Calculated properties

At the r2SCAN meta-GGA level, Cs2KMoOF5 in I4mm (remark: the magnetic order is undecided) shows a total spin moment per formula unit of 0.00 μB. According to r2SCAN+U, CsNiO2 in C2/m has a total spin moment per formula unit of 1.0 μB. According to DFT (PBEsol), Ni3PdH in Pm-3m has a total spin moment per formula unit of 1.48 μB. According to r2SCAN meta-GGA, SrMg2Ge2 in I4/mmm has a total spin moment per formula unit of 0.00 μB. At the r2SCAN+rVV10 level, Zr3TiO8 in P21/c shows a total spin moment per formula unit of 0.00 μB. At the revPBE level, LiVF4 in I41md shows a total spin moment per formula unit of 2.00 μB. At the DFT (PBEsol) level, Cr2Co3Ir3 in Fmmm (remark: doubtful; another spin order may be lower) shows a total spin moment per formula unit of 1.15 μB. According to r2SCAN+rVV10, Sc6Te2Se in C2/m has a total spin moment per formula unit of 0.00 μB. According to r2SCAN meta-GGA, MnFe4CoSi2 in R3m has a total spin moment per formula unit of 11.98 μB. At the r2SCAN+rVV10 level, ScNbMn4 in R3m shows a total spin moment per formula unit of 4.3 μB. According to r2SCAN meta-GGA, Ga2Ti7O6 in C2/m has a total spin moment per formula unit of 0.00 μB. According to HSE06+D3(BJ), HfTiVSe6 in Cm (remark: another spin order may be lower) has a total spin moment per formula unit of 1.57 μB. At the r2SCAN+rVV10 level, Ba4Bi2N in I4/mmm (remark: the magnetic order is undecided) shows a total spin moment per formula unit of 0.69 μB. At the r2SCANh level, Na2MgPdH4 in P4/mmm shows a total spin moment per formula unit of 0.00 μB. According to r2SCAN meta-GGA, La2FeCoGe4 in Amm2 has a total spin moment per formula unit of 0.00 μB. According to r2SCAN+rVV10, Hf(SO4)2 in Pnma has a total spin moment per formula unit of 0.00 μB. According to r2SCAN+U, LiZnCrF6 in P-31c has a total spin moment per formula unit of 3.00 μB. At the r2SCAN meta-GGA level, BiNiTe in P213 shows a total spin moment per formula unit of 0.00 μB. According to r2SCAN meta-GGA, Rb2MgSiO4 in I-4 has a total spin moment per formula unit of 0.00 μB. According to r2SCAN+U, CsFeUO5 in P-3m1 has a total spin moment per formula unit of 0.00 μB. At the r2SCAN meta-GGA level, LaMnIrSi2 in I-4m2 shows a total spin moment per formula unit of 0.00 μB. According to DFT-LDA, RuCo2 in P-3m1 (remark: another spin order may be lower) has a total spin moment per formula unit of 2.51 μB. At the r2SCAN+rVV10 level, BaLaAu in P63/mmc shows a total spin moment per formula unit of 0.00 μB. According to DFT-LDA, Co9AuSn2 in P-3m1 (remark: another spin order may be lower) has a total spin moment per formula unit of 11.54 μB. At the r2SCAN meta-GGA level, Y2WRuB4 in P21/m shows a total spin moment per formula unit of 0.00 μB. At the DFT (PBE) level, W5P4 in I4/m shows a total spin moment per formula unit of 0.00 μB. At the DFT (PBE) level, CsICl4 in I4/mcm shows a total spin moment per formula unit of 0.00 μB. According to r2SCAN+rVV10, FeSe (iron selenide) in Fm-3m (remark: not the ground state) has a total spin moment per formula unit of 3.90 μB. According to r2SCAN meta-GGA, KHg2 in I41/amd has a total spin moment per formula unit of 0.00 μB. At the r2SCAN meta-GGA level, CuSc3O6 in Imma shows a total spin moment per formula unit of 0.00 μB. According to DFT (PBE), CrVIrC2 in Pnnm has a total spin moment per formula unit of 0.00 μB. At the r2SCAN meta-GGA level, Ag3CuF8 in R-3m shows a total spin moment per formula unit of 0.00 μB.